Simulation summary

With r²SCAN+U, we obtain for orthorhombic Ti2O3 (space group Pnma) a net magnetic moment of 2.0 μB/formula unit. With r2SCAN meta-GGA, we obtain for Fe4CoNi (space group C2/m) a total magnetic moment of 13.77 μB per formula unit. Calculations on BaGa(BO3)F2 (space group P63/m) with r2SCAN meta-GGA yield a magnetic moment of 0.00 μB/formula unit. Calculations on trigonal CrTeCl (space group P3m1) with r²SCAN+rVV10 (remark: the magnetic order is undecided) yield a net magnetic moment of 3.0 μB per formula unit. With r2SCAN meta-GGA, we obtain for tetragonal KNaGa2O4 (space group I-4) a total spin moment per formula unit of 0.00 μB. Calculations on rhombohedral InAsO3 (space group R3m) with HSE06 hybrid DFT yield a net magnetic moment of 0.00 μB per formula unit. Calculations on tetragonal CoIr3 (space group P4/mmm) with r2SCAN meta-GGA yield a net magnetic moment of 2.03 μB per formula unit. With DFT (PBEsol), we obtain for trigonal Mn2CuBe6 (space group P-3m1) (remark: the magnetic order is undecided) a total spin moment per formula unit of 2.99 μB. With r2SCAN meta-GGA, we obtain for cubic VTeI (space group F-43m) a magnetic moment per formula unit of 2.00 μB. With r2SCAN meta-GGA, we obtain for CuGe2P3 (space group Cc) a magnetic moment per formula unit of 0.00 μB. With optPBE-vdW, we obtain for orthorhombic Ti3MoAlCo (space group Amm2) a net magnetic moment of 0.32 μB per formula unit. Calculations on monoclinic MoMn3B4 (space group Pm) with r2SCAN meta-GGA yield a magnetic moment of 7.25 μB per formula unit. With r²SCAN+rVV10, we obtain for cubic Th2InSb (space group Fm-3m) a total magnetic moment of 0.00 μB per formula unit. With r2SCAN meta-GGA, we obtain for orthorhombic AgScMoO5 (space group Pnma) a total spin moment of 0.00 μB per formula unit. Calculations on tetragonal Ta2MnAu9 (space group P4/mmm) with optB86b-vdW (remark: another spin order may be lower) yield a total magnetic moment of 4.80 μB/formula unit. With HSE06 hybrid DFT, we obtain for tetragonal Zn4SbAsI2 (space group I-4) a total magnetic moment of 0.00 μB per formula unit.